Simulation summary

- WGe2 (space group I4/mmm): GGA-PBE volume of the conventional unit cell (6 atoms) 93.33 Å³
- ZrTiTa2Si2 (space group I4mm): r2SCAN+SOC volume of the conventional unit cell (12 atoms) 208.6 Å³, volume per atom 17.38 Å³
- Cu2Y (space group Imma): r2SCAN+rVV10 volume of the conventional unit cell 208.6 Å³, number of formula units Z 4
- Al2O6SrTi (space group P-3m1): GGA-PBE volume of the conventional unit cell (Z = 1) 116.2 Å³
- OSiTi3 (space group Cmcm): r²SCAN volume of the conventional unit cell (20 atoms) 259.2 Å³, volume per atom 12.96 Å³
- HfN6Ti5 (space group P2/m): MS2 volume of the conventional unit cell (12 atoms) 118.1 Å³, volume per atom 9.842 Å³
- TaCrP8 (space group C2): PET-OMat-S (machine-learned potential) volume of the conventional unit cell 321.4 Å³, number of formula units Z 2, volume per atom 16.07 Å³
- SrS3 (space group Aea2): GGA-PBEsol volume of the conventional unit cell (Z = 4) 382.9 Å³, volume per atom 23.93 Å³
- C12H14Cl2N2O8 (space group P-1): LDA volume of the conventional unit cell 352.2 Å³, number of formula units Z 1, volume per atom 9.268 Å³
- Co3FeMnPt3 (space group P4mm): GGA-PBE volume of the conventional unit cell (8 atoms) 105.8 Å³, volume per atom 13.22 Å³
- Mn2NiZn (space group P4/mmm): GGA-PBE volume of the conventional unit cell (Z = 1) 52.63 Å³
- BeHg2Zn (space group P21): GGA-PBEsol volume of the conventional unit cell 142.0 Å³, number of atoms in the cell 8, volume per atom 17.75 Å³